DFT results

N12 predicts that NaScBi2O6 (R3) (+1.5% biaxial strain in the (0001) plane) (remark: doubtful) has an average high-frequency dielectric constant of 6.605 and a static refractive index n(0) averaged over directions of 2.570.
AM05 gives double perovskite strontium aluminum niobate an average high-frequency dielectric constant of 4.628, a static refractive index n(0) averaged over directions of 2.151 and a birefringence n∥ − n⊥ relative to the optic axis of 0.000.